Computed values

PdGeS3 (C2/m) by ωB97X → computed lowest direct bandgap 7.294 eV, median photon energy of the optical transitions 11.67 eV